Simulation summary

Hf₂Cr₃Si (space group P6₃/mmc); r2SCAN; atomic volume: 15.0 A^3/atom
C9H13Cl2N3O (space group P-1); r²SCAN+rVV10; formation enthalpy: -0.27 eV per atom
Sr₃PdP₄ (space group Immm); r2SCAN; density of states at the Fermi level: 0.19 per eV per atom
CaLa2Mg (space group P4/mmm); r2SCAN; plasma frequency: 2.23 eV; root-mean-square Fermi velocity: 2.65 ×10⁵ m/s; λ × ρ0: 28.6 ×10⁻¹⁶ Ω m²; minimum plasma frequency: 1.81 eV; ħω_p (max): 2.41 eV; ρλ product along the best axis: 25.8 ×10⁻¹⁶ Ω m²
Sr₂Ni₄InSn₃ (space group P4̄m2); r2SCAN; imaginary part of the interband dielectric function at 0.5 eV: 76; imaginary part of the interband dielectric function at 0.75 eV: 39; imaginary part of the interband dielectric function at 1 eV: 27; imaginary part of the interband dielectric function at 1.25 eV: 18; imaginary part of the interband dielectric function at 1.5 eV: 15; imaginary part of the interband dielectric function at 2 eV: 10
Fe₃Sn₄ (space group C2/m); r²SCAN+DMFT at 600 K with a fixed double counting, paramagnetic; DMFT bandgap Eg in the PM phase: 0.0 eV; largest instantaneous local magnetic moment along one axis from DMFT: 2.19 μ_B; long-time local moment from DMFT: 1.47 μ_B
Ce2UNpN4 (space group P2/m); r2SCAN; n(U 5f) per atom summed over filled states: 2.7; U 5f-band center vs. EF (occupied states): -1.46 eV; n(Np 6d) per atom summed over filled states: 1.7; Np 6d-band center vs. EF (occupied states): -3.21 eV; n(Np 5f) per atom summed over filled states: 3.9; Np 5f-band center vs. EF (occupied states): -1.27 eV
Cd₂ScTaO₆ (space group P2₁/c); r2SCAN; n(O 2p) per atom summed over filled states: 5.1; occupied O 2p band centre relative to the VBM: -1.95 eV
Mn2RuSn (space group I-4m2); r2SCAN; Vzz at the Sn nucleus: -3.78 ×10²¹ V/m²; electric field gradient asymmetry η at the tin nucleus: 0.00
Hf₂Ti₂In (space group Immm); PBEsol; mean density of states in a window of roughly ±0.4 eV centred on EF: 1.096 states/eV per atom; highest zone-center phonon frequency of the computed cell: 251.4 cm^-1; mixing energy relative to Ti₄In and Hf₄In in the Immm structure: -1.075 meV atom⁻¹
MgZrF6 (space group Fm-3m); HSE06+BSE; binding energy Eb of the lowest-energy direct exciton: 3.649 eV; excitation energy of the lowest-lying bright excitonic state: 6.615 eV; BSE refractive index at 589 nm: 1.462
ZnO (0001̄)–NbRh interface; r2SCAN; areal energy density of the interface: -1.28 J/m^2
Zr₂NiAl₂ (space group C2/c); r2SCAN; Zr 4d contribution to N(EF) in states per eV per Zr atom: 1.34; Ni 3d contribution to N(EF) in states per eV per Ni atom: 0.74; Al 3p contribution to N(EF) in states per eV per Al atom: 0.31
La₄AgSe₇ (space group C2/m); BEEF-vdW (remark: doubtful: it includes the strain energy of another functional's geometry); formation enthalpy: -1.64 eV per atom
TlNbOBr4 (space group C2), at 2 GPa; rVV10; lowest zone-center optical phonon frequency (negative if imaginary): 33.35 cm^-1
LaPdCu₄ (space group P6̄m2); r2SCAN; n(La 5d) per atom summed over filled states: 2.3; La 5d-band center vs. EF (occupied states): -2.96 eV; n(La 4f) per atom summed over filled states: 0.2; La 4f-band center vs. EF (occupied states): -2.70 eV; n(Pd 4d) per atom summed over filled states: 9.3; Pd 4d-band center vs. EF (occupied states): -3.51 eV
TeAsBr (space group P63mc), on the lattice of TeAsCl; LDA; lowest zone-center optical phonon frequency (negative if imaginary): 37.27 cm^-1
BiTaO₄ (bismuth orthotantalate) (space group Pnna), holes; r²SCAN + SOC; S (300 K, doping 1e+18 cm⁻³): 663 μV/K; S (300 K, doping 1e+19 cm⁻³): 466 μV/K; S (300 K, doping 1e+20 cm⁻³): 275 μV/K; S (300 K, doping 1e+21 cm⁻³): 116 μV/K
Y₆IrSe₃S₂ (space group C2/m); r2SCAN; plasma frequency: 2.76 eV; root-mean-square Fermi velocity: 4.14 ×10⁵ m/s; λ × ρ0: 28.5 ×10⁻¹⁶ Ω m²; minimum plasma frequency: 2.15 eV; ħω_p (max): 3.33 eV; ρλ product along the best axis: 21.0 ×10⁻¹⁶ Ω m²
ScGaMoO₆ (space group P4₂nm); r2SCAN; electron effective mass m*: 1.70 m_e
ZrCuSiAs-type LaMnAsO; r2SCAN; u_rms of O along c at 298 K: 0.095 Å; 298 K rms displacement ⟨u_⊥c²⟩^(1/2) of oxygen atoms: 0.079 Å
Bi₂SF₄ (space group P4₂/mnm); r2SCAN (remark: has imaginary modes); min. phonon freq. (imag. as negative): -89 cm^-1; maximum phonon frequency: 394 cm^-1
chalcopyrite AgGaS2 (space group I-42d), Ag on Ga's site, in the growth that favours it most; r²SCAN with HSE06 band edges; formation energy at the VBM for charge state -2: 3.46 eV
La₂ZnSi (space group Imm2); r2SCAN; imaginary part of the interband dielectric function at 0.5 eV: 27; imaginary part of the interband dielectric function at 0.75 eV: 41; imaginary part of the interband dielectric function at 1 eV: 39; imaginary part of the interband dielectric function at 1.25 eV: 33; imaginary part of the interband dielectric function at 1.5 eV: 30; imaginary part of the interband dielectric function at 2 eV: 25